## In2MoO6 (No. 136), Nb incorporated on the Mo sublattice (Nb_Mo)
HSE results
E(+/0) - E_VBM: 0.72 eV
E_CBM - E(+/0): 1.60 eV
E(0/-) - E_VBM: 0.73 eV
E_CBM - E(0/-): 1.58 eV

## Sr6Y2Al4O15 (No. 5), Si incorporated on the Al sublattice (Si_Al), site 4c at 0.01 0.5 0.23
HSE results
E(+/-) - E_VBM: 5.28 eV
E_CBM - E(+/-): 0.45 eV

## GeSiO4 (No. 152), H interstitial (H_i)
DD-RSH-CAM results
E(+/-) - E_VBM: 6.61 eV
E_CBM - E(+/-): 2.73 eV

## Ca2BiVO6 (No. 36), Mo incorporated on the vanadium sublattice (Mo_V)
r2SCAN with HSE06 band edges results
E(0/-) - E_VBM: 3.62 eV
E_CBM - E(0/-): 0.58 eV

## Lu2WO6 (No. 19), N incorporated on the O sublattice (N_O), site 4a at 0.18 0.64 0.82
HSE results
remark: further charges may be stable
E(0/-) - E_VBM: 2.13 eV
E_CBM - E(0/-): 2.83 eV

## amorphous HfO2, interstitial B, mean over sites
HSE results
remark: this method failed its lab check; a learned potential made the glass
E(3+/2+) - E_VBM: 4.44 eV
E_CBM - E(3+/2+): 1.18 eV
E(2+/+) - E_VBM: 3.71 eV
E_CBM - E(2+/+): 1.91 eV
E(3+/+) - E_VBM: 4.07 eV
E_CBM - E(3+/+): 1.54 eV

## beta-gallium oxide (No. 12), C-Mg pair (C_O–Mg_Ga)
PBE0 results
remark: the host may rearrange around C_O–Mg_Ga(+3)
E(3+/2+) - E_VBM: 2.76 eV

## tricalcium tungstate (No. 148), H interstitial (H_i)
HSE results
E(+/0) - E_VBM: 4.11 eV
E_CBM - E(+/0): 0.77 eV
E(0/-) - E_VBM: 4.39 eV
E_CBM - E(0/-): 0.48 eV

## SnSiSe3 (P21/c), Sb on Sn's site
r2SCAN+rVV10 with HSE06 band edges results
remark: further charges may be stable
E(+/-) - E_VBM: 1.38 eV
E_CBM - E(+/-): 0.83 eV

## In6TeO12 (No. 148), H interstitial (H_i)
r2SCAN with HSE06 band edges results
E(+/0) - E_VBM: 2.86 eV
E_CBM - E(+/0): 0.01 eV

## C9H5CrNO4 (P21/c), Cl on O's site, site 4e at 0.45 0.62 0.05
r2SCAN+rVV10 with HSE06 band edges results
E(+/0) - E_VBM: 0.77 eV
E_CBM - E(+/0): 1.93 eV
E(0/-) - E_VBM: 2.15 eV
E_CBM - E(0/-): 0.54 eV

## α-vanadium pentoxide, S incorporated on the O sublattice (S_O), site 4e at 0.25 0.1 0.49
DD-RSH-CAM results
remark: further charges may be stable
E(4+/+) - E_VBM: 3.07 eV
E_CBM - E(4+/+): 1.65 eV
E(+/0) - E_VBM: 3.30 eV
E_CBM - E(+/0): 1.41 eV

## AgPS (No. 62), H interstitial (H_i)
HSE results
E(+/-) - E_VBM: 0.57 eV
E_CBM - E(+/-): 0.32 eV

## hexagonal yttrium oxide (No. 164), Mg incorporated on the Y sublattice (Mg_Y)
HSE results
remark: further charges may be stable
E(+/-) - E_VBM: 0.75 eV
E_CBM - E(+/-): 4.99 eV

## cubic scandium oxide (No. 206), O vacancy defect (Vac_O)
r²SCAN results
remark: at or just beyond a band edge in HSE06
E(-/2-) - E_VBM: 4.87 eV

## CuNbO3 (No. 14), Mg incorporated on the Cu sublattice (Mg_Cu)
HSE results
remark: further charges may be stable
E(+/0) - E_VBM: 1.82 eV
E_CBM - E(+/0): 0.00 eV